monoclinic SrC2N2Se2 (No. 15) was studied in GGA-PBEsol, where its crystal density equals 3.507 g/cc, its average nearest-neighbour interatomic distance equals 1.567 Å, its a equals 10.41 Å, its b-axis length equals 6.676 Å, its lattice constant c equals 8.114 Å and its angle between the a and c axes of the conventional cell equals 90.23 °. rhombohedral CsK2As7 (cesium potassium arsenide) (No. 146) was studied in r²SCAN, where its crystal density equals 3.33 g/cc, its formation energy with respect to competing phases equals 32 meV per atom and its cohesive energy of the solid equals 2.68 eV/atom. Within r2SCAN+U, triclinic K5V10O4F17 (No. 1) is found to have a crystal density of 3.73 g/cc and a formation energy with respect to competing phases of 56 meV per atom. hexagonal CaNi2Zn3 intermetallic (No. 191) was studied in r²SCAN, where its crystal density equals 6.36 g/cc, its cohesive energy of the solid equals 2.94 eV/atom and its total density of states (TDOS) at EF equals 0.50 per eV per atom. Within r²SCAN, orthorhombic Cr4O (chromium oxide) (No. 21) is found to have a crystal density of 6.07 g/cc, a formation energy with respect to competing phases of 179 meV per atom, a cohesive energy of the solid of 3.98 eV/atom and a total density of states (TDOS) at EF of 0.07 per eV per atom. orthorhombic VReIr intermetallic (No. 62) was studied in r²SCAN, where its crystal density equals 16.83 g/cc, its formation energy with respect to competing phases equals 134 meV per atom, its cohesive energy of the solid equals 6.77 eV/atom and its total density of states (TDOS) at EF equals 0.60 per eV per atom. rhombohedral Ba4Ti3SnO12 (barium titanium tin oxide) (No. 160) was studied in r2SCAN+rVV10, where its crystal density equals 6.35 g/cc, its formation energy with respect to competing phases equals 0 meV per atom and its cohesive energy of the solid equals 6.32 eV/atom. tetragonal PbSe (lead selenide) (No. 129) was studied in r2SCAN+rVV10, where its crystal density equals 8.39 g/cc and its cohesive energy of the solid equals 3.40 eV/atom. In the lab, PbSe (Fm-3m) shows a density of 8.3 g/cm³ and a cohesive energy of 523 kJ/mol (heats of formation). Within r²SCAN, Ba2Rh4As3P (P4mm) is found to have a crystal density of 7.45 g/cc, a formation energy with respect to competing phases of 2 meV per atom, a cohesive energy of the solid of 4.76 eV/atom and a total density of states (TDOS) at EF of 0.66 per eV per atom. Within r²SCAN, Gd3Ir2In3Bi (P-6) is found to have a crystal density of 11.05 g/cc, a formation energy with respect to competing phases of -2 meV per atom, a cohesive energy of the solid of 4.77 eV/atom and a total density of states (TDOS) at EF of 0.40 per eV per atom. Within r²SCAN, hexagonal HfBe2 intermetallic (No. 191) is found to have a crystal density of 8.33 g/cc, a formation energy with respect to competing phases of 3 meV per atom, a cohesive energy of the solid of 4.85 eV/atom and a total density of states (TDOS) at EF of 0.49 per eV per atom. In the lab, it shows a density of 8.322 g/cm³ (X-ray density). Ba3SrLu2Bi2O12 (P-4m2) was studied in r²SCAN, where its crystal density equals 7.88 g/cc, its formation energy with respect to competing phases equals 22 meV per atom and its cohesive energy of the solid equals 5.41 eV/atom. Within GGA-PBEsol, trigonal Rh3PtPbSb3 (rhodium platinum lead antimonide) (No. 156) is found to have a crystal density of 11.44 g/cc and a total density of states (TDOS) at EF of 0.52 per eV per atom. 1:2 ordered perovskite barium cobalt niobate was studied in r2SCAN+U, where its crystal density equals 6.45 g/cc and its formation energy with respect to competing phases equals -36 meV per atom. Within GGA-PBE, orthorhombic neodymium cobaltite is found to have a crystal density of 7.51 g/cc and a formation energy with respect to competing phases of 7 meV per atom. In the lab, it shows a density of 7.738 g/cm³ (perovskite, from unit-cell volume). Within r²SCAN, tetragonal LiAlO2 (lithium aluminate) (No. 129) is found to have a crystal density of 3.35 g/cc and a cohesive energy of the solid of 5.35 eV/atom. As measured, LiAlO2 (γ, P41212) has a density of 2.55 g/cm³. orthorhombic LaRhCu4 intermetallic (No. 65) was studied in r²SCAN, where its crystal density equals 8.80 g/cc, its formation energy with respect to competing phases equals -32 meV per atom, its cohesive energy of the solid equals 4.47 eV/atom and its total density of states (TDOS) at EF equals 0.31 per eV per atom. tetragonal SrRuP (strontium ruthenium phosphide) (No. 129) (without spin polarization) was studied in r²SCAN, where its crystal density equals 4.97 g/cc, its cohesive energy of the solid equals 4.78 eV/atom and its total density of states (TDOS) at EF equals 0.54 per eV per atom. tetragonal Cs2PdH4 (cesium palladium hydride) (No. 136) was studied in r²SCAN, where its crystal density equals 3.64 g/cc, its formation energy with respect to competing phases equals -32 meV per atom and its cohesive energy of the solid equals 2.47 eV/atom. monoclinic BiSc2Se3I3 (No. 11) was studied in r2SCAN+D4, where its crystal density equals 5.04 g/cc and its formation energy with respect to competing phases equals 33 meV per atom. cubic Tl3AsO4 (thallium(I) arsenate) (No. 217) was studied in r²SCAN, where its crystal density equals 8.02 g/cc, its formation energy with respect to competing phases equals 130 meV per atom and its cohesive energy of the solid equals 3.62 eV/atom. Within r2SCAN+rVV10, tetragonal NaCuO (sodium copper oxide) (No. 139) is found to have a crystal density of 3.88 g/cc, a formation energy with respect to competing phases of -37 meV per atom and a cohesive energy of the solid of 3.81 eV/atom. Within r²SCAN, hexagonal TiBeGe (titanium beryllium germanide) (No. 194) is found to have a crystal density of 5.40 g/cc, a cohesive energy of the solid of 4.58 eV/atom and a total density of states (TDOS) at EF of 0.22 per eV per atom. Within r²SCAN, cubic Rh3Sn intermetallic (No. 221) is found to have a crystal density of 11.75 g/cc, a cohesive energy of the solid of 5.14 eV/atom and a total density of states (TDOS) at EF of 0.89 per eV per atom.